Crystal, Symmetry, Theory, Remark, B/G, Longitudinal sound velocity [km s⁻¹], Speed of sound (transverse waves) [km s⁻¹], Average speed of sound [km s⁻¹], Characteristic Debye temperature Θ [K], Minimum lattice thermal conductivity κ_min [W m⁻¹ K⁻¹]
anticotunnite caesium selenide, -, r2SCAN+rVV10, -, 2.53, 2.20, 1.12, 1.26, 107, 0.20
ZrNi5Si, P4/mmm, r2SCAN meta-GGA, "metallic, and in good metals electrons carry most of the heat", 2.70, 5.96, 2.97, 3.33, 427, 1.2
MoW2, #164, r2SCAN meta-GGA, "metallic, and in good metals electrons carry most of the heat", 2.04, 5.57, 3.03, 3.38, 401, 1.0
CaRhIrGa2, I-4m2, r2SCAN meta-GGA, "metallic, and in good metals electrons carry most of the heat", 2.47, 4.39, 2.25, 2.52, 286, 0.72
Pd2Y2Si, #15, r2SCAN meta-GGA, "metallic, and in good metals electrons carry most of the heat", 3.46, 4.64, 2.12, 2.39, 262, 0.67
GeVMoO6, #7, r2SCAN+U, -, 1.99, 8.45, 4.64, 5.17, 709, 2.1
BiCa2Sr2SbO, #107, r2SCAN+rVV10, -, 1.41, 4.30, 2.60, 2.87, 282, 0.58
Mg6Sb5, #167, r2SCAN+rVV10, "metallic, and in good metals electrons carry most of the heat", 8.00, 3.58, 1.17, 1.33, 130, 0.36
InCu5Si, #123, r2SCAN meta-GGA, "metallic, and in good metals electrons carry most of the heat", 3.06, 4.82, 2.30, 2.58, 321, 0.91
SnLa12Ge4S28, #1, r2SCAN meta-GGA, -, 2.06, 4.76, 2.58, 2.88, 296, 0.66
U3SrK4O12, #229, r2SCAN meta-GGA, -, 2.14, 5.39, 2.89, 3.23, 378, 0.96
Ho2Fe3Si5, P4/mnc, r2SCAN meta-GGA, "metallic, and in good metals electrons carry most of the heat", 1.28, 6.21, 3.84, 4.23, 518, 1.3